First-principles data

Task: estimate the r2SCAN with HSE06 band edges result for a vacancy on the Ca sublattice (V_Ca) in BaCa2MgSi2O8 (space group P-3, trigonal).
Answer: transition level above valence band (+2/0) 0.34 eV, transition level below conduction band (+2/0) 6.60 eV, transition level above valence band (-1/-2) 2.00 eV and transition level below conduction band (-1/-2) 4.93 eV

Task: estimate the DFT-HSE06 result for the In-Sn pair (In_Zn–Sn_Zn) in zincite (ZnO).
Answer: transition level above valence band (+3/+2) 1.93 eV, transition level below conduction band (+3/+2) 0.60 eV, transition level above valence band (+2/+1) 1.97 eV and transition level below conduction band (+2/+1) 0.56 eV

Task: estimate the DFT-HSE06 result for the F-Ta pair (F_O–Ta_Hf) in hafnium zirconium oxide HfZrO4 (space group Pc, monoclinic) (ordered alloy structure) (remark: F_O–Ta_Hf(-6) may not be converged; some electrons of F_O–Ta_Hf(-6) may be the host's own).
Answer: transition level above valence band (-2/-6) 5.44 eV and transition level below conduction band (-2/-6) 0.14 eV

Task: estimate the DFT-HSE06 result for substitutional Ga on the Si site (Ga_Si) in Si3N4 glass (site-to-site average) (remark: this method failed its lab check in oxides; a learned potential made the glass; the carrier often lies away from the defect).
Answer: transition level above valence band (-1/-3) 3.48 eV and transition level below conduction band (-1/-3) 0.72 eV

Task: estimate the DFT-HSE06 result for a vacancy on the Te sublattice (V_Te) in Bi3(TeO6)(BO3) (space group P63, hexagonal).
Answer: transition level above valence band (-4/-6) 2.02 eV and transition level below conduction band (-4/-6) 2.01 eV

Q: What does DFT-HSE06 give for substitutional Ce on the Ta site (Ce_Ta) in B-Ta2O5?
A: The transition level above valence band (+1/-1) is 1.00 eV, the transition level below conduction band (+1/-1) is 3.70 eV, the transition level above valence band (-1/-2) is 3.64 eV and the transition level below conduction band (-1/-2) is 1.06 eV.

Task: estimate the DFT-HSE06 result for a vacancy on the S sublattice (V_S) in Mg2CdSeS2 (space group Cmc21, orthorhombic) (remark: further charges may be stable).
Answer: transition level above valence band (+2/0) 1.81 eV and transition level below conduction band (+2/0) 1.63 eV

Task: estimate the DFT-HSE06 result for the Be-C pair (Be_Al–C_As) in zinc-blende AlAs (remark: Be_Al–C_As(0) may not be converged).
Answer: transition level above valence band (0/-1) 0.11 eV and transition level below conduction band (0/-1) 1.98 eV

Task: estimate the DFT-HSE06 result for C on O's site next to Y on Hf's site in monoclinic HfO2 (space group P21/c).
Answer: transition level above valence band (+3/+2) 2.61 eV, transition level below conduction band (+3/+2) 3.08 eV, transition level above valence band (+2/0) 3.12 eV, transition level below conduction band (+2/0) 2.57 eV, transition level above valence band (0/-2) 3.38 eV and transition level below conduction band (0/-2) 2.31 eV

Task: estimate the DFT-HSE06 result for substitutional W on the Ta site (W_Ta) in strontium gallium tantalum oxide SrGaTaO5 (space group C2/c, monoclinic).
Answer: transition level above valence band (+1/0) 3.67 eV, transition level below conduction band (+1/0) 1.56 eV, transition level above valence band (0/-1) 4.39 eV, transition level below conduction band (0/-1) 0.84 eV, transition level above valence band (-1/-2) 5.18 eV and transition level below conduction band (-1/-2) 0.04 eV

Q: What does DFT-HSE06 give for Au vacancy in KAuS5 (space group Ibam) (remark: From another starting structure this defect rearranged the whole cell, so a lower form exists, its energies are upper limits, and its levels may be wrong)?
A: The transition level above valence band (+1/0) is 0.95 eV, the transition level below conduction band (+1/0) is 1.66 eV, the transition level above valence band (0/-1) is 1.07 eV and the transition level below conduction band (0/-1) is 1.55 eV.

Q: What does DFT-HSE06 give for interstitial Li in amorphous Nb2O5 (mean over sites) (remark: this method failed its lab check; a learned potential made the glass; the carrier often lies away from the defect)?
A: The transition level above valence band (+1/0) is 3.89 eV and the transition level below conduction band (+1/0) is 0.42 eV.